First-principles data

DFT (r2SCAN) gives rhombohedral Al4C3 (space group R-3m) a mean coefficient of linear thermal expansion at 1000 K of 8.5 ppm/°C and a mean coefficient of linear thermal expansion at 1300 K of 8.7 ppm/°C. r²SCAN+U gives CrCaP2O7 (space group P-1) a mean coefficient of linear thermal expansion at 100 K of 5.7 ppm/°C, a mean coefficient of linear thermal expansion at 200 K of 8.5 ppm/°C, a mean coefficient of linear thermal expansion at 300 K of 9.7 ppm/°C, a mean coefficient of linear thermal expansion at 400 K of 10.3 ppm/°C, a mean coefficient of linear thermal expansion at 500 K of 10.7 ppm/°C and a mean coefficient of linear thermal expansion at 700 K of 11.2 ppm/°C. Experimentally, LaGaO3 (orthorhombic, Pnma) has a linear thermal expansion coefficient of 10.55 10⁻⁶/K (298 K). DFT (r2SCAN) predicts that rhombohedral LaGaO3 (space group R-3c) has a mean coefficient of linear thermal expansion at 100 K of 4.7 ppm/°C, a mean coefficient of linear thermal expansion at 200 K of 7.9 ppm/°C, a mean coefficient of linear thermal expansion at 300 K of 9.4 ppm/°C, a mean coefficient of linear thermal expansion at 400 K of 10.2 ppm/°C, a mean coefficient of linear thermal expansion at 500 K of 10.6 ppm/°C and a mean coefficient of linear thermal expansion at 700 K of 11.0 ppm/°C. DFT (r2SCAN) gives α-MnS (space group Fm-3m) a mean coefficient of linear thermal expansion at 100 K of 9.2 ppm/°C, a mean coefficient of linear thermal expansion at 200 K of 13.4 ppm/°C, a mean coefficient of linear thermal expansion at 300 K of 14.6 ppm/°C, a mean coefficient of linear thermal expansion at 400 K of 15.0 ppm/°C, a mean coefficient of linear thermal expansion at 500 K of 15.2 ppm/°C and a mean coefficient of linear thermal expansion at 700 K of 15.4 ppm/°C.